Computed values

With r²SCAN, we obtain for FeRuO3F2 [P-1, #2] a unit-cell volume (14 atoms) of 153.3 Å³.
With GGA-PBEsol, we obtain for PtSe [F-43m, #216] a unit-cell volume (8 atoms) of 177.1 Å³ and a volume per atom of 22.14 Å³.